Calculated properties

rVV10 gives a sheet of TaOI2 [#12] (2 layers) an electron effective mass of 0.71 m_0.
r2SCAN+rVV10 gives C14H8Se2 [#14] an electron effective mass of 2.80 m_0.
PBEsol gives KNaPuCl6 [Cm] (remark: doubtful) an electron effective mass of 5.20 m_0.
PBEsol predicts that GaAlPSb [Pmc21] (remark: doubtful: the gap is so narrow that the bands may be inverted) has an electron effective mass of 0.12 m_0.
r2SCAN+rVV10 gives Rb2KLuBr6 [#225] an electron effective mass of 0.40 m_0.
r2SCAN+rVV10 gives C14H24LiP [P-1] an electron effective mass of 1.40 m_0.
r2SCAN+rVV10 predicts that RbTl2BiBr6 [#146] has an electron effective mass of 2.00 m_0.
r2SCAN+rVV10 gives CuIn3Se5 [#1] an electron effective mass of 0.11 m_0.
r2SCAN+rVV10 predicts that C4H9Cl3Sn [#11] has an electron effective mass of 1.70 m_0.
r²SCAN gives Mg2ScTaN4 [#10] an electron effective mass of 0.38 m_0.
HISS predicts that C4H5BrClN3 [#2] (+4.5% biaxial strain in the (001) plane) has an electron effective mass of 2.99 m_0.
r²SCAN gives Li7TaO6 [R3] an electron effective mass of 4.00 m_0.
r2SCAN+U gives WPO5 [P212121] an electron effective mass of 7.20 m_0.
r²SCAN predicts that Rb2ThRe2N6 [#12] has an electron effective mass of 0.84 m_0.
r²SCAN predicts that BaNbSbO6 [P-31c] has an electron effective mass of 0.95 m_0.
r2SCAN+rVV10 predicts that Cs4AtCl3 [Cmmm] has an electron effective mass of 0.39 m_0.
r²SCAN gives BiAl2S4 [#126] an electron effective mass of 2.80 m_0.
r2SCAN+rVV10 gives RaSiAs2 [#122] an electron effective mass of 0.44 m_0.
PBEsol predicts that B2CSe [#122] (on the lattice of B2CS) has an electron effective mass of 0.30 m_0.
r²SCAN predicts that Li2PbMgO4 [I-4m2] has an electron effective mass of 0.54 m_0.
r2SCAN+rVV10 predicts that NaSr2Cd2Sb3 [#62] has an electron effective mass of 0.28 m_0.
r2SCAN+rVV10 gives RbNbBr6 [#216] an electron effective mass of 1.50 m_0.
HSE06+D3 gives a sheet of SnPtO4 [#12] (2 layers) an electron effective mass of 0.62 m_0.
r²SCAN gives Ag2CuZnF6 [#14] an electron effective mass of 28.00 m_0.